crystal & symmetry & method & result \\
\hline
YInN$_2$ & P4/mmm, tetragonal & PBE+D2 & unit cell volume (Z = 1) 55.31 Å³ \\
Ca2BiI & P4/mmm & TM & unit cell volume 133.2 Å³; number of formula units Z 1 \\
Ta$_5$W & P4/mmm, tetragonal & HSE12+SOC & unit cell volume (6 atoms) 106.7 Å³; volume per atom 17.78 Å³ \\
MnNiGa$_4$ & P4/mmm, tetragonal & PET-OMat-S (machine-learned potential) & unit cell volume (6 atoms) 89.37 Å³; volume per atom 14.89 Å³ \\